Simulation summary

When a neutral Zr vacancy (11-fold site) in PtZr₆Ge₂ (space group P31m) (pure-element reservoirs, 27-atom supercell) is calculated with r2SCAN meta-GGA, the ΔEf is 3.32 eV. We ran r2SCAN meta-GGA on Pd8InSb2 (space group Cm) and found that its density of states at the Fermi energy is 0.38 per eV per atom. We ran HSE06 hybrid DFT on interfacial As-site Sb in the Al₀.₅Ga₀.₅As/GaAs(001) heterostructure (1.56 x 10^14 cm^-2) and found that its segregation energy from bulk GaAs is 0.00 eV, its segregation energy from bulk Al₀.₅Ga₀.₅As is -0.13 eV, its energy of partitioning from GaAs into Al₀.₅Ga₀.₅As is 0.13 eV and its change in band lineup (Al₀.₅Ga₀.₅As minus GaAs) is 0.00 eV. When ScTlSe₂ (space group R3̄m) is calculated with r²SCAN+SOC (remark: The undoped crystal's own electrons and holes change the coefficient by 10 μV/K or more up to 10¹⁸ per cm³ at 900 K, and the second set's often at heavier doping and lower temperature too. Those values hang on the gap, and on giving electrons and holes the same relaxation time. r2SCAN usually makes a gap too narrow. HSE06 gives these bands a gap of 0.88 eV), the intrinsic carrier concentration ni at T = 600 K is 7.3e+16 per cm³ and the intrinsic carrier concentration ni at T = 900 K is 1.5e+18 per cm³. We ran r²SCAN+rVV10 on δ-germanium disulfide (for T = 600 K) and found that its phonon thermal conductivity (κph) is 1.0 W/(m K), its κ_lat without phonon-isotope scattering is 1.0 W/(m K), its lattice contribution to the thermal conductivity with 100 nm grains is 0.87 W/(m K), its lattice contribution to the thermal diffusivity is 0.61 mm²/s, its CV per unit volume is 1.67 MJ/(m³ K) and its heat-capacity-weighted mean anharmonic linewidth relative to frequency (%) is 2.2. When Mg3[BPO4(OH)3]2·6H2O (space group P-1) is calculated with HSE06 hybrid DFT, the calculated direct gap Eg^dir is 7.33 eV and the calculated band gap in the presence of spin-orbit coupling is 7.20 eV. We ran r2SCAN meta-GGA on Y3Cu4Si4 (space group Immm) and found that its CIELAB lightness L* is 74, its a* is 2, its b* coordinate in CIELAB colour space is -1 and its C*ab is 2. We ran SG4 on the (100) surface of SrAuP (space group I41md) (8.5 Å film) and found that its N(E) within ~0.2 eV of EF is 0.383 states/eV per atom.